Formula  Space group  Theory  Result
tetragonal Li₂RbPS₄  I-42m  r²SCAN  cell volume 360.8 Å³; number of formula units Z 2
hexagonal Ta₃GeS₄O  P-6m2  PET-OMat-S (machine-learned potential)  cell volume V (9 atoms) 172.6 Å³
MgHgTe2  Pmn21  r²SCAN  conventional cell volume 276.9 Å³; number of atoms in the cell 8
PtCo2NiB4  Pm  PET-OMat-S (machine-learned potential)  cell volume 69.05 Å³; number of atoms in the cell 8
rhombohedral Sr₃Pt₂  R-3  r²SCAN+rVV10  unit cell volume (hexagonal axes, 45 atoms) 1311 Å³
MoW3S3Se5  P3m1  rev-vdW-DF2  unit cell volume 234.7 Å³; number of formula units Z 1
Be2MgCdSe4  I-4  LDA  volume of the conventional unit cell 333.0 Å³; number of formula units Z 2
monoclinic RuCoNi₂B₄  Pm  GGA-PBE  cell volume 67.76 Å³; number of formula units Z 1
tetragonal CaB₂Se₄  I4/m  PET-OMAD-S (machine-learned potential)  unit cell volume 292.3 Å³; number of atoms in the cell 14; volume per atom 20.88 Å³
rhombohedral ordered In₀.₅Ga₀.₅P  R-3m  r²SCAN  volume of the conventional unit cell (hexagonal axes, 12 atoms) 224.4 Å³
trigonal LaIn₅(BO₃)₆  P-3  r²SCAN  volume of the unit cell (Z = 1) 330.9 Å³; volume per atom 11.03 Å³
hexagonal HfTiP  P-62m  BEEF-vdW  unit-cell volume (Z = 3) 144.4 Å³; volume per atom 16.04 Å³